DFT results

Bi$_2$PdO$_5$ (space group Pnma) / r²SCAN + SOC / band gap E$_g$ including spin-orbit coupling (r2SCAN) 0.22 eV